First-principles data

With PBEsol, we obtain for ScAl3N4 (P3m1) (+1% biaxial strain in the (0001) plane) a calculated E_gap of 3.04 eV. Calculations on Ta8MnMo (P-1) (at 10 GPa) with r²SCAN yield a lowest optical phonon frequency at Γ (imaginary shown as negative) of 115.0 1/cm. With r²SCAN, we obtain for monoclinic francium niobium fluoride Fr₃NbF₇ (Cm, No. 8) a ⟨q_Bader⟩(Fr) of 0.94 e, a ⟨q_Bader⟩(Nb) of 2.71 e and a ⟨q_Bader⟩(F) of -0.79 e. With r²SCAN, we obtain for tetragonal Ca₂LaCu₂ intermetallic (P4/mbm, No. 127) a 11 component of the elastic stiffness tensor in Voigt notation of 62.3 GPa, a 12 component of the elastic stiffness tensor in Voigt notation of 31.1 GPa, a 13 component of the elastic stiffness tensor in Voigt notation of 27.2 GPa, a 33 component of the elastic stiffness tensor in Voigt notation of 51.1 GPa, a 44 component of the elastic stiffness tensor in Voigt notation of 21.4 GPa and a 66 component of the elastic stiffness tensor in Voigt notation of 18.8 GPa.